DFT results

Ba3Ti2O7 (#42), Al on the Ti site | r2SCAN with HSE06 band edges | PL FWHM (300 K, electron capture, initial charge 0) 0.65 eV
film of cubic ZnS(100) on BaSe(100) | r2SCAN+rVV10 with HSE06 band edges | valence-band offset (ZnS minus BaSe) 0.13 eV | conduction-band offset (ZnS minus BaSe) 0.86 eV
Ca2Cu4Ga5 (#71) | r²SCAN | N(E_F) 0.31 per eV per atom
C34H22S4 (#12) | r2SCAN+rVV10 shifted to the HSE06 gap | computed absorption onset energy minus bandgap 0.00 eV | maximum theoretical PV efficiency for a 0.5-micrometer-thick absorber (direct absorption only) 32.7 %
B7N4P3 (#8), sheet, 1L | rVV10 | cleaving energy 0.4 J/m2
MgAlSiN3 (#4) | HSE | crystal density 3.200 g/cc | average nearest-neighbour interatomic distance 1.811 Å | cell parameter a 5.443 Å | unit cell dimension b 4.896 Å | lattice constant c 5.455 Å | angle between the a and c axes of the conventional cell 119.9 °
ordered AgIn0.5Ga0.5Se2 (#82), holes | r2SCAN + spin-orbit coupling (remark: The undoped crystal's own electrons and holes change the coefficient by 10 μV/K or more up to 10¹⁸ per cm³ at 600 K and up to 10¹⁹ at 900 K, and the second set's often at heavier doping and lower temperature too. Those values, of which some even have their sign reversed, hang on the gap, and on giving electrons and holes the same relaxation time. r2SCAN usually makes a gap too narrow. HSE06 gives these bands a gap of 1.15 eV) | (S²σ/τ)_max at room temperature 9.0 ×10¹⁰ W/(m K² s) | (S²σ/τ)_max at T = 600 K 27 ×10¹⁰ W/(m K² s) | (S²σ/τ)_max at T = 900 K 43 ×10¹⁰ W/(m K² s)
MnNi2CuN (#123) | r²SCAN | 450 nm reflectance 43 % | 550 nm reflectance 45 % | 633 nm reflectance 55 % | 650 nm reflectance 54 %
LaRh6GeSb3 (P-6m2) | r²SCAN | σ_abs/V for a small spherical nanoparticle in water at λ = 400–700 nm 14 μm²/μm³ | σ_abs/V for a small spherical nanoparticle in water at λ = 700–1350 nm 4.7 μm²/μm³
Ta5Pd (Cmmm) | LDA+SOC | density of states within about 0.2 eV of the Fermi energy 0.882 states/eV per atom
orthorhombic BaSi2 | r²SCAN | first-neighbor distance r(Si–Si) 2.38 Å | nearest-neighbour Ba–Si distance 3.39 Å
(110) Mn2IrAl surface (#216), 4.1 Å thick film | GGA-PBEsol | workfunction 4.5 eV
B6O (R-3m) | r²SCAN | LTC in the direction of easiest heat flow at room temperature from the phonon Boltzmann equation at the r2SCAN level 269.16 W m⁻¹ K⁻¹
P63/mmc Pr(0001) on Fddd Sc2S3(001) | r2SCAN+rVV10 | shortest interfacial contact distance 2.73 Å | interface dipole -0.88 eV
K2AgCu2Cl6 (#12) | r2SCAN+U+rVV10 | imaginary dielectric function ε_2 (interband only) at 3 eV 0.19 | imaginary dielectric function ε_2 (interband only) at 5 eV 1.1
ZnAs2 (I4122) | r²SCAN | electron–LO-phonon coupling constant α_e 0.256 | binding energy of the electron polaron 4.9 meV | polaron mass for electrons 0.20 m_0 | hole Fröhlich coupling constant 0.273 | hole polaron binding energy 5.2 meV | polaron effective mass m_p* (holes) 0.25 m_0